Calculations on B4As3P (Pmn21) with QSGW with the vertex yield a fundamental gap from vertex-corrected quasiparticle self-consistent GW of 1.99 eV and a vertex-corrected QSGW direct band gap of 2.08 eV.